DFT results

According to r2SCAN with HSE06 band edges, the AlGaN2(000-1)/RhIn interface (remark: this method failed its lab check) has an electron barrier of 2.79 eV and a hole barrier of 1.39 eV.
At the r2SCAN+rVV10 with HSE06 band edges level, orthorhombic Sb2S3(100) covered by cubic HfW2(100) (remark: this method failed a lab check: a barrier's change between two metals on one substrate) shows an electron barrier of 0.62 eV and a hole barrier of 1.16 eV.
According to r2SCAN+rVV10 with HSE06 band edges, monoclinic AlGa3N4(010) [wurtzite (11-20)] covered by cubic ScB12(100) (remark: this method failed a lab check: a barrier's change between two metals on one substrate) has an electron barrier of 1.40 eV and a hole barrier of 2.33 eV.
At the r2SCAN+rVV10 with HSE06 band edges level, R-3m HgIn(10-14) on P63cm YInO3(11-20) (remark: this method failed a lab check: a barrier's change between two metals on one substrate) shows an electron barrier of 0.33 eV and a hole barrier of 3.24 eV.
According to r2SCAN+rVV10 with HSE06 band edges, cubic TlBr(110) covered by L12 ThRh3(110) (remark: this method failed a lab check: a barrier's change between two metals on one substrate) has an electron barrier of 0.224 eV and a hole barrier of 1.63 eV.
At the r2SCAN with HSE06 band edges level, the CdZnTe2(001)/V3Rh interface (remark: this method failed its lab check) shows an electron barrier of 1.01 eV and a hole barrier of 0.47 eV.
At the r2SCAN+rVV10 with HSE06 band edges level, orthorhombic Tl2BeF4(001) covered by fcc Pd(110) (remark: this method failed a lab check: a barrier's change between two metals on one substrate) shows an electron barrier of 2.75 eV and a hole barrier of 2.32 eV.
At the r2SCAN with HSE06 band edges level, the Si(110)/IrSi interface, with segregated H (remark: this method failed its lab check) shows an electron barrier of 0.69 eV and a hole barrier of 0.43 eV.